r²SCAN gives Mg2Sc2Au3Zn in P-4m2 a ρ_ab (phonon-limited, 300 K) of 18.03 μΩ-cm, a phonon-limited resistivity along the c axis at 300 K of 17.63 μΩ-cm, an electron-phonon coupling parameter of 0.470 and an electronic mean free path at T = 300 K of 6.573 nm.
r²SCAN predicts that TiRu4Zn2Ge in P4/mmm has a ρ_ab (phonon-limited, 300 K) of 18.32 μΩ-cm, a phonon-limited resistivity along the c axis at 300 K of 21.63 μΩ-cm, an electron-phonon coupling parameter of 0.409 and an electronic mean free path at T = 300 K of 4.544 nm.
r²SCAN gives LuAgSn in P63mc (on the lattice of ScAgSn) a ρ_ab (phonon-limited, 300 K) of 16.61 μΩ-cm, a phonon-limited resistivity along the c axis at 300 K of 48.44 μΩ-cm, an electron-phonon coupling parameter of 0.092 and an electronic mean free path at T = 300 K of 28.47 nm.
r²SCAN predicts that LaY2HfO in P4/mmm has a ρ_ab (phonon-limited, 300 K) of 76.94 μΩ-cm, a phonon-limited resistivity along the c axis at 300 K of 54.43 μΩ-cm, an electron-phonon coupling parameter of 0.761 and an electronic mean free path at T = 300 K of 2.481 nm.